{"compound": "Hf2TeSe", "space_group": "P4mm", "method": "r2SCAN+rVV10", "volume [Å³/atom]": 21.8}
{"compound": "CrSbO4", "space_group": "Cmmm", "method": "r2SCAN+U", "volume [Å³/atom]": 10.8}
{"compound": "GaBAsSb", "space_group": "R3m", "system": "+0.8% biaxial strain in the (0001) plane", "method": "LDA", "volume [Å³/atom]": 20.1}
{"compound": "YCCl", "space_group": "C2/m", "method": "PBE", "volume [Å³/atom]": 22.1}